Compound & Space group & Functional & Remark & Net magnetic moment per formula unit [μB] \\
\hline
Fe2 Hf1 Ti1 & P4/mmm, No. 123 & DFT (r2SCAN) & - & 0.00 \\
C1 Li2 O3 & Cmc2$_{1}$, No. 36 & DFT (r2SCAN) & - & 0.00 \\
Cs2 Pb1 Se2 & Pm, No. 6 & DFT (r2SCAN) & - & 0.00 \\
SrCoO2 & P4/mmm & WC & another spin order may be lower & 2.09 \\
Fe9 Sc1 Y2 & R$\bar{3}$m, No. 166 & DFT (PBEsol) & - & 13.78 \\
Hf7SiO16 & P1 & r²SCAN+rVV10 & - & 0.00 \\
SmMn2AlAs & I4mm & DFT (PBEsol) & another spin order may be lower & 9.60 \\
Ag2 Co1 Ru2 & R3m, No. 160 & DFT (r2SCAN) & another spin order may be lower & 1.72 \\
Ba2 Fe1 Hg1 S4 & P4/mmm, No. 123 & HSEsol & another spin order may be lower & 3.7 \\
HfCo3B & P4/mbm & DFT (r2SCAN) & - & 2.56 \\
Cs2CuSbCl6 & Fm-3m & hybrid DFT (HSE06) & - & 0.00 \\
Ba2Sn & Pnma & DFT (r2SCAN) & - & 0.00 \\
MoReTe4 & P-6m2 & DFT (PBE) & another spin order may be lower & 0.62 \\
Ga1 Pt6 Rh1 & Fmmm, No. 69 & DFT (r2SCAN) & - & 0.78 \\
Fe2Pt4Si & P4/mmm & DFT (r2SCAN) & - & 7.2 \\
Ag1 Cl6 Mn1 Rb1 & C2, No. 5 & r²SCAN+U+rVV10 & - & 0.00 \\
Fe1 Ni3 & I4/mmm, No. 139 & DFT (r2SCAN) & - & 5.09 \\
Cl3 P1 Sr3 & Pm$\bar{3}$m, No. 221 & DFT (r2SCAN) & - & 0.00 \\
B2 ZnEr & Pm$\bar{3}$m, No. 221 & DFT (r2SCAN) & another spin order may be lower & 2.89 \\
SmNi2Si2 & I4/mmm & DFT (PBEsol) & other calculations of this phase find no net moment & 5.77 \\
rhombohedral CaUO$_{4}$ & - & r²SCAN+rVV10 & - & 0.00 \\
LiH2PO4·H2O & C2 & r²SCAN+D4 & - & 0.00 \\
Pb2GeS4 & C2/c & DFT (r2SCAN) & - & 0.00 \\
Ba2LaNpO6 & P21/c & r²SCAN+U & - & 0.00 \\